First-principles data

Crystal & Symmetry & Theory & Result \\
\hline
Ca7 Pd4 Sr3 & C2/m, No. 12 & r²SCAN & shortest Ca–Pd distance 2.90 angstrom; shortest Sr–Pd distance 3.32 angstrom \\
Al1 V2 W6 & C2/m, No. 12 & r²SCAN & shortest V–W distance 2.63 angstrom; NN W–W separation 2.65 angstrom; shortest W–Al distance 2.72 angstrom \\
C2H6N8O5 & P-1 & r2SCAN+rVV10 & shortest H–O distance 1.00 angstrom; shortest H–N distance 1.03 angstrom; shortest C–H distance 1.07 angstrom; shortest O–N distance 1.23 angstrom; NN N–N separation 1.32 angstrom \\
Ca2 In2 O5 & Pnma, No. 62 & r²SCAN & shortest In–O distance 2.03 angstrom; shortest Ca–O distance 2.30 angstrom \\